Computed values

HSE06 run on Rb2RaTa2O7 [I4/mmm, #139] finished: calculated smallest direct band-gap energy E_g,dir = 3.73 eV, calculated E_g (with SOC) = 3.33 eV, calculated smallest direct gap including spin–orbit coupling (SOC) = 3.51 eV
r²SCAN+U run on Sc2CrF8 [C2/m, #12] finished: calculated smallest direct band-gap energy E_g,dir = 2.10 eV
HSE06 run on YFe2O4 [P-1] finished: calculated smallest direct band-gap energy E_g,dir = 1.85 eV
HSE06 run on La5AlSi2O13 [Pm, #6] finished: calculated smallest direct band-gap energy E_g,dir = 6.15 eV, calculated E_g (with SOC) = 6.11 eV